Computed values

orthorhombic RbYTe$_2$O$_6$ (space group Pnma) | revTPSS | unit-cell volume (40 atoms) 743.6 Å³ | volume per atom 18.59 Å³
triclinic ZrAl$_2$BaO$_6$ (space group P-1) | r2SCAN meta-GGA | unit-cell volume 270.8 Å³ | number of formula units Z 2 | volume per atom 13.54 Å³